First-principles data

cubic Se₃TeZn₄ in Pm3̄m by SCAN → calculated band gap 0.00 eV
trigonal MgS₂Zn in P3m1, [11̄00] axis strained uniaxially by +2% by PET-MAD-S 1.6 (machine-learned potential) → Tr(κ_L)/3 at room temperature 17.32 W/m-K, κ_L perpendicular to c at room temperature 18.70 W/m-K, lattice thermal conductivity parallel to c (300 K) 14.55 W/m-K, directionally averaged lattice thermal conductivity at room temperature without isotope scattering 18.12 W/m-K
orthorhombic Bi₄KS₆ in Cmcm by r2SCAN+rVV10 → DOS-weighted average of E − E_F over occupied S 3p states -3.67 eV
NbCo2Ga in Fm-3m by DFT (PBEsol) → formation enthalpy -0.36 eV atom⁻¹